Computed values

Within r2SCAN meta-GGA, BaYbAgS3 (C2/m) is found to have a magnetic moment of 0.0 μB/atom.
Ca$_{2}$TlGaN$_{2}$ (P4mm) was studied in SevenNet-0 (machine-learned potential), where its bulk modulus equals 54 GPa.